DFT results

With PBE+U, we obtain for monoclinic As2 Co1 Li1 O7 (space group C2) a net magnetic moment of 0.00 μB/formula unit.

Calculations on orthorhombic Cu3 S2 Ta1 Te2 (space group Cmm2) with DFT-r2SCAN yield a total magnetic moment of 0.00 μB/formula unit.

Calculations on triclinic Cu13 O14 (space group P-1) with r2SCAN+U+rVV10 yield a net moment of 0.00 μB per formula unit.

With DFT-HSE06, we obtain for AuI (space group P42/ncm) a net moment of 0.00 μB per formula unit.

Calculations on hexagonal Y3PdAg2In3 intermetallic (space group P-6) with DFT-r2SCAN yield a total magnetic moment of 0.00 μB/formula unit.

With DFT-PBEsol, we obtain for cubic La2FeAlO6 (lanthanum iron aluminum oxide) (space group Fm-3m) (remark: doubtful; another spin order may be lower) a magnetic moment per formula unit of 5.0 μB.

Calculations on hexagonal La5Ir19P12 (lanthanum iridium phosphide) (space group P-62m) with DFT-r2SCAN yield a magnetic moment of 0.00 μB per formula unit.

With DFT-r2SCAN, we obtain for rhombohedral Fe2Co4GaSi (iron cobalt gallium silicide) (space group R-3m) a magnetic moment per formula unit of 11.00 μB.

Calculations on orthorhombic Sr2CoPdO4 (strontium cobalt palladium oxide) (space group Pmn2_1) with r2SCAN+U yield a total magnetic moment of 0.00 μB per formula unit.

With DFT-r2SCAN, we obtain for TlDyTe4 (space group P4/nbm) (remark: 4f moments left out) a magnetic moment per formula unit of 0.00 μB.

Calculations on Mg2(SO4)S (space group P212121) with r2SCAN+rVV10 yield a total magnetic moment of 0.00 μB/formula unit.

Calculations on Ni4Ga3Ge4 (space group R-3m) with DFT-r2SCAN yield a net moment of 0.00 μB per formula unit.

Calculations on Sc2NbMoC3H (space group R3m) with DFT-r2SCAN yield a net magnetic moment of 0.00 μB per formula unit.

Calculations on triclinic Sr2Fe3NiAs4 (strontium iron nickel arsenide) (space group P-1) with DFT-r2SCAN yield a total spin moment per formula unit of 0.00 μB.

Calculations on NaCd11In2 (space group Ibam) with DFT-r2SCAN yield a net moment of 0.00 μB per formula unit.

Calculations on orthorhombic CaFe2S4 (calcium iron sulfide) (space group Cccm) with DFT-r2SCAN yield a total magnetic moment per formula unit of 0.00 μB.

Calculations on WMn4Ni (space group P4/mmm) with DFT-r2SCAN yield a magnetic moment per formula unit of 2.65 μB.

With DFT-r2SCAN, we obtain for triclinic Ga3 In28 O48 Sb1 (space group P-1) a magnetic moment per formula unit of 0.00 μB.

Calculations on monoclinic Bi2 C6 In3 Ta1 Zr6 (space group Pm) with r2SCAN+rVV10 yield a total magnetic moment of 0.00 μB/formula unit.

Calculations on stannite Cu2HgSnSe4 (space group I-42m) with r2SCAN+rVV10 yield a net magnetic moment per formula unit of 0.00 μB.

With DFT-r2SCAN, we obtain for Ru2FeSi (space group Fm-3m) a magnetic moment of 4.1 μB per formula unit.

Calculations on monoclinic Ba6AuAs2 (barium gold arsenide) (space group C2/m) with r2SCAN+rVV10 yield a net magnetic moment of 0.00 μB per formula unit.

With DFT-r2SCAN, we obtain for trigonal Y8Ir intermetallic (space group P-3m1) (remark: the magnetic order is undecided) a magnetic moment per formula unit of 0.00 μB.

With DFT-r2SCAN, we obtain for orthorhombic Y6Mg9Co2 intermetallic (space group Pnnm) a magnetic moment of 0.00 μB/formula unit.

Calculations on GdMn3V4O12 (space group Im-3) with r2SCAN+U yield a magnetic moment per formula unit of 13.0 μB.

Calculations on trigonal Bi1 Br1 Te1 (space group P3m1) with r2SCAN+D4 yield a net magnetic moment of 0.00 μB/formula unit.

With DFT-r2SCAN, we obtain for rhombohedral MgCdO2 (magnesium cadmium oxide) (space group R-3m) a total magnetic moment of 0.00 μB per formula unit.

With DFT-HSE06, we obtain for triclinic Ca1 N1 O2 Ta1 (space group P1) a magnetic moment of 0.00 μB/formula unit.

With DFT-PBE, we obtain for Mn6Ir2N (space group P4/mmm) a total spin moment per formula unit of 0.00 μB.

Calculations on (AsF3)(BF3) (space group P-1) with r2SCAN+rVV10 yield a net magnetic moment of 0.00 μB per formula unit.

Calculations on GdIr2 (space group Fd-3m) with r2SCAN0 yield a net magnetic moment of 7.13 μB/formula unit.

Calculations on cubic Mn2VGe (manganese vanadium germanide) (space group Fm-3m) with DFT-r2SCAN yield a total magnetic moment per formula unit of 4.93 μB.